Al3Sn (Pm-3m) by vdW-DF2 -> volume of the unit cell (Z = 1) 89.53 Å³